* MgIn₂SeS₃ (P4₁): an optimally tuned hybrid (PBE-based) tuned percentage of short-range HF exchange 30.2 %, spread Ω of the Wannier function used in the optimal tuning 1.96 Å²
* zircon-type ZrSiO₄: an optimally tuned hybrid (PBE-based) tuned percentage of short-range HF exchange 30.7 %, spread Ω of the Wannier function used in the optimal tuning 0.99 Å²
* Bi₂OS₂ (P4/nmm): an optimally tuned hybrid (PBE-based) tuned percentage of short-range HF exchange 22.5 %, spread Ω of the Wannier function used in the optimal tuning 2.84 Å²
* W₃TeS₅ (C2/m): an optimally tuned hybrid (PBE-based) tuned percentage of short-range HF exchange 8.4 %, spread Ω of the Wannier function used in the optimal tuning 4.29 Å²